Pt3Cu (R-3m)
functional: r2SCAN
ΔHf: -0.1 eV atom⁻¹

zinc-blende GaAs (F-43m), N on As's site next to N on As's site
functional: r2SCAN
binding energy (isolated defects minus complex) for N_As⁰ + N_As⁰ ⇌ (N_As-N_As)⁰: -0.24 eV